DFT results

formula	symmetry	functional	result
Al₃Ir₂Ba₂	No. 12	r2SCAN meta-GGA	mean Bader atomic volume of barium 27.8 Å3; mean Bader atomic volume of iridium 35.9 Å3; mean Bader atomic volume of aluminum 12.2 Å3
V₃NaCl₈	No. 166	r²SCAN+U+rVV10	mean Bader atomic volume of sodium 8.0 Å3; mean Bader atomic volume of vanadium 10.7 Å3; mean Bader atomic volume of chlorine 28.2 Å3
PtSeCl	P42/mmc	r2SCAN meta-GGA	mean Bader atomic volume of platinum 18.0 Å3; mean Bader atomic volume of selenium 23.2 Å3; mean Bader atomic volume of chlorine 28.9 Å3
ZnCo₄Ge₂	No. 166	r2SCAN meta-GGA	mean Bader atomic volume of cobalt 12.0 Å3; mean Bader atomic volume of zinc 9.9 Å3; mean Bader atomic volume of germanium 13.7 Å3